- orthorhombic WIr₂ [Immm]: r²SCAN cell volume V (6 atoms) 88.08 Å³, volume per atom 14.68 Å³
- Mn2Fe2Ni3Pt9 [I4/mmm]: PET-OMat-S (machine-learned potential) cell volume V 452.6 Å³, number of atoms in the cell 32
- rhombohedral NaLiPbGeBr₆ [R3]: HSE cell volume V (hexagonal axes, Z = 3) 988.5 Å³
- monoclinic Cs₂Ti₂O₅ [C2/m]: r²SCAN cell volume V (Z = 2) 323.2 Å³
- tetragonal Sr₂FeTaO₆ [P4/mmm]: r²SCAN cell volume V 127.1 Å³, number of atoms in the cell 10, volume per atom 12.71 Å³
- monoclinic K₃Er₂YS₆ [C2/m]: r²SCAN+rVV10 cell volume V 601.9 Å³, number of atoms in the cell 24
- triclinic C₁₈H₁₂N₄ [P1̄]: r²SCAN+rVV10 cell volume V (Z = 1) 354.6 Å³, volume per atom 10.43 Å³
- orthorhombic CrU₂N₃ [Immm]: r²SCAN cell volume V 155.6 Å³, number of formula units Z 2, volume per atom 12.97 Å³